AuNaI₆ (P1̄) by r2SCAN+rVV10 → hole mass (at 21° from [111]) 0.74 m_e, hole mass (at 9° from [01−1]) 0.93 m_e, hole mass (at 29° from a) 3.8 m_e
K2Na2HgAs2 (R-3m) by r2SCAN+rVV10 → hole mass (in the ab plane) 3.2 m_e, hole mass (along c) 3.6 m_e
C16H12CdCl2N4O2 (C2/c) by r2SCAN+rVV10 → hole mass (along b) 14 m_e, hole mass (at 5° from the normal to the bc plane) 15 m_e
SrBi3O4I3 (I4mm) by r2SCAN+rVV10 → hole mass (in the ab plane) 0.67 m_e
Er₂BaSe₄ (Pnma) by r2SCAN+rVV10 → hole mass (along a) 0.34 m_e, hole mass (along c) 1.4 m_e, hole mass (along b) 2.0 m_e
CsBiCdBr6 (P312) by r2SCAN+rVV10 → hole mass (in the ab plane) 25 m_e, hole mass (along c) 30 m_e
Hg3ZrSe2Cl6 (P21/c) by r2SCAN+rVV10 → hole mass (at 7° from a) 1.3 m_e, hole mass (along b) 4.7 m_e, hole mass (at 7° from the normal to the ab plane) 8.5 m_e
RbI₂ (I4/mmm) by r2SCAN+rVV10 → hole mass (in the ab plane) 4.6 m_e, hole mass (along c) 0.31 m_e
Ca₃BN₂I₃ (R32) by r2SCAN+rVV10 → hole mass (in the ab plane) 21 m_e, hole mass (along c) 3.9 m_e
KTl2SbCl6 (R3) by r2SCAN+rVV10 → hole mass (in the ab plane) 4.4 m_e, hole mass (along c) 9.7 m_e
AuYCaTe₃ (Pnma) by r2SCAN+rVV10 → hole mass (along b) 0.20 m_e, hole mass (along c) 1.4 m_e, hole mass (along a) 2.6 m_e
TlP₃O₉ (Cc) by DFT (r2SCAN) → hole mass (at 12° from a) 2.5 m_e, hole mass (at 12° from the normal to the ab plane) 10 m_e, hole mass (along b) 17 m_e
TaRbFr₂Po₄ (I4̄2m) by r2SCAN+rVV10 → hole mass (in the ab plane) 0.94 m_e, hole mass (along c) 1.2 m_e
Rb2ThBr4F2 (C2/m) by r2SCAN+rVV10 → hole mass (at 21° from [101]) 0.67 m_e, hole mass (at 17° from [10−1]) 5.0 m_e, hole mass (along b) 6.5 m_e
TaLi₆NaO₆ (R3̄m) by DFT (r2SCAN) → hole mass (in the ab plane) 1.6 m_e, hole mass (along c) 4.7 m_e
Si (Pbam) by DFT (r2SCAN) → hole mass (along c) 0.13 m_e, hole mass (along b) 0.70 m_e, hole mass (along a) 0.93 m_e [experiment: Si (Fd-3m): hole mass 0.55 m_e (density-of-states), hole mass 0.54 m_e]